Simulation summary

- CaOs3B2 in No. 191: DFT-r2SCAN volume of the unit cell 79.86 Å³, number of atoms in the cell 6, volume per atom 13.31 Å³
- RbScS2 in No. 194: DFT (LDA) volume of the unit cell 180.6 Å³, number of atoms in the cell 8
- LiAuC2 in No. 187: DFT-PBEsol volume of the unit cell 63.26 Å³, number of atoms in the cell 4
- FeCoNiAl in No. 99: MACE-MPA-0 (machine-learned potential) volume of the unit cell (Z = 1) 47.40 Å³
- HfZrSbAs in P-6m2: mBEEF volume of the unit cell 170.8 Å³, number of atoms in the cell 8
- CaYRh4 in No. 216: DFT-r2SCAN volume of the unit cell 421.1 Å³, number of formula units Z 4
- Li4MgSi2 in No. 160: DFT-r2SCAN volume of the unit cell (hexagonal axes) 322.6 Å³, number of formula units Z 3
- Cu3Ni2AgIn2 in No. 160: DFT-PBEsol volume of the unit cell (hexagonal axes) 334.5 Å³, number of atoms in the cell 24, volume per atom 13.94 Å³
- Mg6NiO8 in No. 225: r2SCAN+U volume of the unit cell 577.2 Å³, number of formula units Z 4, volume per atom 9.620 Å³
- AgAlTe2 in No. 115: PET-OMat-S+D3(BJ) (machine-learned potential) volume of the unit cell (4 atoms) 120.3 Å³, volume per atom 30.07 Å³
- K2PoI6 in No. 87: DFT-PBEsol volume of the unit cell 751.7 Å³, number of atoms in the cell 18
- CuO in No. 131: r2SCAN+U volume of the unit cell 43.20 Å³, number of formula units Z 2
- NiPd2O3 in No. 123: r2SCAN+U volume of the unit cell 73.44 Å³, number of atoms in the cell 6
- Li11Fe2N7 in No. 5: DFT-r2SCAN volume of the unit cell (Z = 2) 365.6 Å³
- CaSc22TcSe24S24 in P1: DFT-r2SCAN volume of the unit cell (72 atoms) 1562 Å³
- TiNi14Si in No. 123: DFT-r2SCAN volume of the unit cell 171.7 Å³, number of formula units Z 1
- TlCuO in No. 11: DFT-PBEsol volume of the unit cell (12 atoms) 219.7 Å³
- Zr4PbGe in No. 74: DFT-PBEsol volume of the unit cell (Z = 4) 511.1 Å³
- ZrTiN2 in No. 59: DFT-PBEsol volume of the unit cell 84.97 Å³, number of formula units Z 2
- CoCuTi2 in No. 44: EAM (force field) volume of the unit cell 115.7 Å³, number of formula units Z 2
- AgAl7 in No. 47: DFT-r2SCAN volume of the unit cell (8 atoms) 129.4 Å³
- EuBi(BO3)2 in No. 148: r2SCAN+rVV10 volume of the unit cell (hexagonal axes, Z = 3) 381.9 Å³, volume per atom 12.73 Å³
- YCrTeO6 in P-31c: DFT-r2SCAN volume of the unit cell 220.7 Å³, number of atoms in the cell 18
- RbPdAuCl4 in P2/c: DFT-r2SCAN volume of the unit cell 427.7 Å³, number of atoms in the cell 14, volume per atom 30.55 Å³